- BaGeAs2O8 (C2/m): DFT-r2SCAN lowest optical phonon at the zone centre (negative if imaginary) 66.06 cm⁻¹
- Pb3SnSe4 (R-3m), -3% biaxial strain in the (0001) plane, other dimensions held: CHGNet 0.3.0 (machine-learned potential) lowest optical phonon at the zone centre (negative if imaginary) 23.64 cm⁻¹
- Rb2Ag2SeTe (P-6m2), -1% biaxial strain in the (10-10) plane: PET-MAD-S 1.6 (machine-learned potential) lowest optical phonon at the zone centre (negative if imaginary) 40.32 cm⁻¹
- Mg2Nb2O7 (C2/m): PET-OMAD-S (machine-learned potential) lowest optical phonon at the zone centre (negative if imaginary) 10.37 cm⁻¹